formula, space group, method, mean atomic volume [Å3/atom]
Be₂Ag₄SiGeS₈, Amm2, PBEsol, 18.9